First-principles data

Q: What does r2SCAN meta-GGA give for Ni7Cu3 (C2/m)?
A: The cell volume (Z = 2) is 214.8 Å³.

Q: What does r2SCAN meta-GGA give for Ca2MgZn6 (P-3m1)?
A: The cell volume is 176.0 Å³ and the number of formula units Z is 1.

Task: estimate the PW91 result for ZrMoN2 (P-6m2).
Answer: cell volume 51.74 Å³ and number of atoms in the cell 4

Q: What does r2SCAN meta-GGA give for YNi3Pt2 (P6/mmm)?
A: The cell volume (Z = 1) is 92.04 Å³.

Task: estimate the GGA-PBEsol result for Ca2Pt2Ga (Immm).
Answer: cell volume (Z = 2) 206.7 Å³ and volume per atom 20.67 Å³

Task: estimate the PET-OMAD-S (machine-learned potential) result for Cu2SiTe3 (Cc).
Answer: cell volume (Z = 4) 613.7 Å³

Q: What does r2SCANh give for Ni2Mn3O8 (C2/m)?
A: The cell volume is 254.0 Å³ and the number of formula units Z is 2.

Q: What does GGA-PBEsol give for Sr3Mn2O8 (R-3m)?
A: The cell volume (hexagonal axes) is 526.4 Å³ and the number of formula units Z is 3.